First-principles data

formula, symmetry, method, result
orthorhombic GaVO₄, "Cmcm, no. 63", r2SCAN+D3(BJ), unit-cell volume 271.8 Å³; number of formula units Z 4
Heusler MnCo₂Si, -, OFR2, unit-cell volume (Z = 4) 171.9 Å³
half-Heusler ScAuSn, -, HSE, unit-cell volume (Z = 4) 269.5 Å³
3C-SiC, F-43m, HSE, unit-cell volume (8 atoms) 82.26 Å³
monoclinic PtPd₈Zn₂, "C2/m, no. 12", GGA-PBEsol, unit-cell volume 315.3 Å³; number of atoms in the cell 22
Cs2KSn2F7, C2/m, r²SCAN, unit-cell volume 541.4 Å³; number of atoms in the cell 24
trigonal Sr₃ZnBi₂O₉, "P3̄m1, no. 164", GGA-PBEsol, unit-cell volume (Z = 1) 209.6 Å³; volume per atom 13.97 Å³
orthorhombic LaRuRh, "Imma, no. 74", PET-OMat-S (machine-learned potential), unit-cell volume (Z = 4) 229.3 Å³; volume per atom 19.11 Å³
NaCl-type SnSe, -, PET-MAD-S 1.6 (machine-learned potential), unit-cell volume (Z = 4) 219.2 Å³
rhombohedral Fe₂BiAsO₆, "R3, no. 146", PET-OMat-S (machine-learned potential), unit-cell volume (hexagonal axes) 403.8 Å³; number of atoms in the cell 30
CoCrSi2, P21, GGA-PBE, unit-cell volume 92.62 Å³; number of formula units Z 2; volume per atom 11.58 Å³
orthorhombic TiTaNbAl₉, "Fmm2, no. 42", GAM, unit-cell volume (48 atoms) 739.9 Å³
tetragonal K₂PtI₅, "P4/m, no. 83", r2SCAN+rVV10, unit-cell volume (16 atoms) 658.6 Å³
CsBrF2, R-3m, GGA-PBEsol, unit-cell volume (hexagonal axes) 368.0 Å³; number of formula units Z 3
triclinic ScSe₂I₂, "P1̄, no. 2", r2SCAN+rVV10, unit-cell volume 338.6 Å³; number of formula units Z 2; volume per atom 33.86 Å³
trigonal Pt₂Cu₇, "P3̄1m, no. 162", r²SCAN, unit-cell volume (9 atoms) 112.8 Å³
hexagonal BaHfSi₃O₉, "P6̄c2, no. 188", r²SCAN, unit-cell volume (Z = 2) 398.2 Å³; volume per atom 14.22 Å³
rhombohedral BiTe, "R3̄m, no. 166", r²SCAN, "unit-cell volume (hexagonal axes, Z = 48) 3451 Å³"
monoclinic Mn₂Co₃NiO₆, "C2/m, no. 12", PBE+U, unit-cell volume 286.1 Å³; number of atoms in the cell 24
TlInCdGeSe4, I222, LDA, unit-cell volume 394.7 Å³; number of atoms in the cell 16
rhombohedral SnTe₂, "R3̄m, no. 166", r2SCAN+D3(BJ), unit-cell volume (hexagonal axes) 566.9 Å³; number of atoms in the cell 18
hexagonal LaYPd₄Al₂, "P6̄m2, no. 187", r²SCAN, unit-cell volume (Z = 1) 157.8 Å³; volume per atom 19.73 Å³
Sr2CaSbBr3, P4/mmm, r²SCAN, unit-cell volume 254.0 Å³; number of atoms in the cell 7
orthorhombic CS₂, "Pbcn, no. 60", HSE06+D3, unit-cell volume (12 atoms) 364.1 Å³